DFT results

Mn2VGe [No. 225] / r2SCAN meta-GGA / Im ε_inter at ħω = 0.5 eV 19 / Im ε_inter at ħω = 0.75 eV 17 / Im ε_inter at ħω = 1 eV 16 / Im ε_inter at ħω = 1.25 eV 17 / Im ε_inter at ħω = 1.5 eV 23 / Im ε_inter at ħω = 2 eV 27
BaSn2S5 [Pccn], holes / r2SCAN + SOC / Seebeck coefficient α for a doping density of 1e+18/cm³ at 600 K 757 μV K⁻¹ / Seebeck coefficient α for a doping density of 1e+19/cm³ at 600 K 559 μV K⁻¹ / Seebeck coefficient α for a doping density of 1e+20/cm³ at 600 K 361 μV K⁻¹ / Seebeck coefficient α for a doping density of 1e+21/cm³ at 600 K 165 μV K⁻¹
CaIrSn [P4/nmm] / r2SCAN meta-GGA / Ir 5d electron count per atom (filled states) 8.3 / EF-referenced center of mass of the occupied Ir 5d partial DOS -2.79 eV / Sn 5s electron count per atom (filled states) 1.6 / EF-referenced center of mass of the occupied Sn 5s partial DOS -7.98 eV / Sn 5p electron count per atom (filled states) 3.3 / EF-referenced center of mass of the occupied Sn 5p partial DOS -3.11 eV
Rb2PbCdCl6 [No. 225] / r2SCAN+rVV10 shifted to the HSE06 gap / optical absorption edge at 10 μm⁻¹ (direct transitions only) 4.36 eV / α_dir(589 nm) 0.00 per μm / maximum theoretical PV efficiency for a 0.5-micrometer-thick absorber (direct absorption only) 0.0 %
Hf2TaMn3 [R-3m] / r2SCAN+SOC / total magnetic moment per atom 0.7 μ_B/atom
SrHf3N4 [No. 194], P-on-N substitution (6-fold site), sublattice concentration 1/24 / r2SCAN+rVV10 (remark: doubtful: it includes the strain energy of another functional's geometry) / substitutional energy 3.1 eV
BaY2CuO5 (Y211) [No. 62] / r2SCAN meta-GGA / elastic constant C11 241 GPa / elastic constant C12 77.6 GPa / elastic constant C13 93.5 GPa / elastic constant C22 295 GPa / elastic constant C23 68.3 GPa / elastic constant C33 189 GPa
TlFe2SnCl8 [P1] / HSE06 hybrid DFT / largest magnitude of the magnetisation integrated over one Fe-centred atomic sphere 3.91 μ_B / largest magnitude of the magnetisation integrated over one Cl-centred atomic sphere 0.16 μ_B